First-principles data

* PrPtAs [P6$_3$/mmc]: r²SCAN+rVV10 highest plasma frequency of any direction 2.59 eV, difference between the highest and the lowest plasma frequency 0.49 eV
* TiPtGa [P63/mmc]: r²SCAN+rVV10 highest plasma frequency of any direction 3.60 eV, difference between the highest and the lowest plasma frequency 0.16 eV
* Pt$_7$Cu$_2$AgAlO$_2$ [R3m]: r²SCAN+rVV10 highest plasma frequency of any direction 6.48 eV, difference between the highest and the lowest plasma frequency 6.06 eV
* NaPdH$_4$ [Cmmm]: r²SCAN+rVV10 highest plasma frequency of any direction 3.83 eV
* NdPtSb [P63mc]: r²SCAN+rVV10 highest plasma frequency of any direction 2.26 eV, difference between the highest and the lowest plasma frequency 0.79 eV
* CaAuZn [Pnma]: r²SCAN+rVV10 highest plasma frequency of any direction 5.75 eV, difference between the highest and the lowest plasma frequency 1.47 eV
* CaAu [Cmcm]: r²SCAN+rVV10 highest plasma frequency of any direction 6.07 eV, difference between the highest and the lowest plasma frequency 2.02 eV
* Y2RuI2 [P-3m1]: r²SCAN+rVV10 highest plasma frequency of any direction 1.16 eV, difference between the highest and the lowest plasma frequency 0.71 eV
* IrPtBe$_3$ [I4mm]: r²SCAN+rVV10 highest plasma frequency of any direction 6.08 eV, difference between the highest and the lowest plasma frequency 2.34 eV
* Ti$_2$CSb$_2$ [I4/mmm]: r²SCAN+rVV10 highest plasma frequency of any direction 3.76 eV, mean plasma frequency within the layers 3.76 eV
* D022-TiGa3 [I4/mmm]: r²SCAN+rVV10 highest plasma frequency of any direction 5.01 eV, difference between the highest and the lowest plasma frequency 0.49 eV
* LaCu$_3$PO [P4/nmm]: r²SCAN+rVV10 highest plasma frequency of any direction 4.31 eV, difference between the highest and the lowest plasma frequency 3.92 eV